Simulation summary

crystal; symmetry; system; method; result
TlLaSe₂; R3̄m; -; r2SCAN+rVV10; magnetic moment 0.00 Bohr magnetons per atom
Li₂HfV₂O₅; P1̄; -; r²SCAN; "crystal density 6.44 g/cc; ΔE vs. competing phases 43 meV atom⁻¹; cohesion energy 6.01 eV per atom"
Mn₂Cu₄GaAl; R3̄m; -; r²SCAN; heat of formation -0.18 eV per atom
In₂Cr₆Se₅S₇; Imm2; -; r²SCAN; "largest atomic magnetic moment 2.80 Bohr magnetons; μ_0M 0.49 T; lowest energy among non-FM spin configurations, referenced to FM 9 meV per magnetic atom"
Ba₂FeNbO₆; Cmmm; -; r2SCAN+U; computed smallest direct gap 2.47 eV
beta-SrSi2; I41/amd; +1.2% uniaxial strain along [001]; CHGNet 0.3.0 (machine-learned potential); "ΔE vs. the undeformed cell 0.369 meV atom⁻¹; uniaxial tensile stress (negative in compression) 0.416 GPa"
GdIr₄Be; Cmmm; -; r²SCAN; heat of formation -0.57 eV per atom
CaPtH6; F-43m; -; r²SCAN; volume per atom 11.2 A^3/atom
CdGeN₂; I4̄2d; -; the Wannier-Mott model (on r2SCAN's masses and permittivity); "Wannier-Mott exciton radius 33.4 angstrom; Wannier-Mott exciton binding energy 0.034 eV"
NaMn₂F₅; P4̄2m; -; r²SCAN; "largest atomic magnetic moment 4.16 Bohr magnetons; μ_0M 0.00 T; lowest energy among non-FM spin configurations, referenced to FM -40 meV per magnetic atom"
Ta₃SeI₇; P3m1; -; r2SCAN+D3; "computed ΔE (lowest direct gap − fundamental gap, free-standing 1L) 0.00 eV; ionisation energy of a free-standing layer 5.11 eV; vacuum level difference across the freestanding monolayer 0.92 eV; computed bandgap difference ΔE_g (isolated layer minus bulk crystal) 0.18 eV; areal magnetization of an isolated monolayer 0 μB per nm²"
Sn₃As₄; P4̄3m; -; r2SCAN+rVV10; magnetic moment 0.00 Bohr magnetons per atom
K₂AgVS₄; C2/c; NSP calculation; r2SCAN+rVV10; heat of formation -1.11 eV per atom
Fe₃CoN; Pm3̄m; -; r²SCAN; "crystal density 7.45 g/cc; ΔE vs. competing phases 133 meV atom⁻¹; cohesion energy 4.72 eV per atom; Fermi-level density of states 0.96 per eV per atom"
AlNbO₄; P4̄m2; -; vdW-DF; computed bandgap energy 2.04 eV
CdHgSe₂; P4̄m2; -; HSE; computed smallest direct gap 0.349 eV